First-principles data

| formula | space group | theory | result |
|---|---|---|---|
| Sr4Cu2Fe2O9 | No. 123 | r2SCAN+rVV10 | density 5.52 g/cm3; atomisation energy per atom 5.22 eV atom⁻¹ |
| BaFeON | P21 | DFT (PBE) | density 5.06 g/cm3; formation energy with respect to competing phases 170 meV per atom; atomisation energy per atom 4.95 eV atom⁻¹ |
| thortveitite-type In2Ge2O7 | No. 12 | DFT (r2SCAN) | density 5.66 g/cm3; formation energy with respect to competing phases -4 meV per atom; atomisation energy per atom 4.79 eV atom⁻¹ |
| BaSrIrH5 | P-4m2 | DFT (r2SCAN) | density 5.76 g/cm3; formation energy with respect to competing phases 16 meV per atom; atomisation energy per atom 3.50 eV atom⁻¹ |